{"formula": "β-Cu3Sb", "xc": "SCAN", "conventional cell volume (Z = 4) [Å³]": 232.1, "volume per atom [Å³]": 14.51}
{"formula": "Cd4Te3Se", "sg": "#121", "xc": "r2SCAN+rVV10", "conventional cell volume [Å³]": 527.2, "number of formula units Z": 2, "volume per atom [Å³]": 32.95}
{"formula": "Eu2GeS4", "sg": "#11", "xc": "r2SCAN+rVV10", "conventional cell volume (Z = 2) [Å³]": 341.2}
{"formula": "ScAlGaN3", "sg": "#156", "xc": "PET-OMAD-S (machine-learned potential)", "conventional cell volume (6 atoms) [Å³]": 57.79}
{"formula": "ZnSe", "sg": "#160", "xc": "SevenNet-l3i5+D3(BJ) (machine-learned potential)", "conventional cell volume (hexagonal axes, 18 atoms) [Å³]": 410.0, "volume per atom [Å³]": 22.78}
{"formula": "MgRh5Zn4", "sg": "#123", "xc": "DFT-PBEsol", "conventional cell volume (10 atoms) [Å³]": 134.3, "volume per atom [Å³]": 13.43}
{"formula": "CaLaAgS3", "sg": "#11", "xc": "DFT-PBEsol", "conventional cell volume [Å³]": 271.3, "number of atoms in the cell": 12}
{"formula": "In2GaAs3", "sg": "#119", "xc": "revPBE+D3", "conventional cell volume [Å³]": 329.6, "number of formula units Z": 2, "volume per atom [Å³]": 27.46}
{"formula": "KNiF5", "sg": "C2/c", "xc": "DFT-r2SCAN", "conventional cell volume (Z = 4) [Å³]": 378.6}
{"formula": "PbGe2O6", "sg": "#162", "xc": "DFT-PBEsol", "conventional cell volume [Å³]": 98.10, "number of atoms in the cell": 9}
{"formula": "CsBa2Ga2F11", "sg": "#139", "xc": "DFT-r2SCAN", "conventional cell volume [Å³]": 546.9, "number of atoms in the cell": 32, "volume per atom [Å³]": 17.09}
{"formula": "Co2NiSi6", "sg": "#139", "xc": "optB88-vdW", "conventional cell volume (Z = 2) [Å³]": 238.9, "volume per atom [Å³]": 13.27}
{"formula": "TmPdGa", "sg": "#62", "xc": "DFT-r2SCAN", "conventional cell volume [Å³]": 226.1, "number of formula units Z": 4}
{"formula": "Li2Sc", "sg": "P6/mmm", "xc": "DFT-PBE", "conventional cell volume [Å³]": 63.90, "number of formula units Z": 1, "volume per atom [Å³]": 21.30}
{"formula": "AgSi3", "sg": "#187", "xc": "DFT-PBE", "conventional cell volume [Å³]": 62.91, "number of formula units Z": 1}
{"formula": "MgZrO3", "sg": "#8", "xc": "DFT-PBE", "conventional cell volume (Z = 6) [Å³]": 370.4}
{"formula": "LaPdSi", "sg": "#43", "xc": "DFT-PBEsol", "conventional cell volume [Å³]": 520.2, "number of atoms in the cell": 24}
{"formula": "Ga2Al3B3As8", "sg": "#187", "xc": "rev-vdW-DF2", "conventional cell volume [Å³]": 344.8, "number of formula units Z": 1}
{"formula": "HfTaC2", "sg": "P4/nmm", "xc": "DFT-r2SCAN", "conventional cell volume (Z = 2) [Å³]": 93.91}
{"formula": "InB5N6", "sg": "#189", "xc": "PET-OMAD-S+D3(BJ) (machine-learned potential)", "conventional cell volume [Å³]": 117.0, "number of atoms in the cell": 12}
{"formula": "Sc4Mn2CH", "sg": "#227", "xc": "DFT-r2SCAN", "conventional cell volume [Å³]": 2060, "number of formula units Z": 16}
{"formula": "CoFe", "sg": "#74", "xc": "EAM (force field)", "conventional cell volume (8 atoms) [Å³]": 90.86, "volume per atom [Å³]": 11.36}
{"formula": "HgZn4SeTe4", "sg": "#8", "xc": "DFT-r2SCAN", "conventional cell volume [Å³]": 570.5, "number of atoms in the cell": 20, "volume per atom [Å³]": 28.52}
{"formula": "In5Ga2Sb3As4", "sg": "#160", "xc": "BEEF-vdW", "conventional cell volume (hexagonal axes) [Å³]": 1322, "number of formula units Z": 3}
{"formula": "TiMo11", "sg": "#65", "xc": "EAM (force field)", "conventional cell volume [Å³]": 378.1, "number of formula units Z": 2}
{"formula": "Sc4As3N", "sg": "#221", "xc": "DFT-PBEsol", "conventional cell volume (8 atoms) [Å³]": 143.0}
{"formula": "Y2AlGaO6", "sg": "#146", "xc": "DFT-r2SCAN", "conventional cell volume (hexagonal axes) [Å³]": 316.7, "number of formula units Z": 3}
{"formula": "ZrPd", "sg": "#63", "xc": "B3LYP", "conventional cell volume [Å³]": 156.9, "number of formula units Z": 4, "volume per atom [Å³]": 19.61}
{"formula": "GaAl4Sb5", "sg": "I-4", "xc": "r2SCAN+rVV10", "conventional cell volume (20 atoms) [Å³]": 580.6, "volume per atom [Å³]": 29.03}
{"formula": "W2MoGeSi5", "sg": "#107", "xc": "DFT-PBEsol", "conventional cell volume (18 atoms) [Å³]": 244.9, "volume per atom [Å³]": 13.60}
{"formula": "NaRhZrO4", "sg": "#74", "xc": "DFT-r2SCAN", "conventional cell volume (Z = 4) [Å³]": 357.0}
{"formula": "TaV2Rh3Ni6", "sg": "#12", "xc": "DFT-PBEsol", "conventional cell volume [Å³]": 288.8, "number of formula units Z": 2}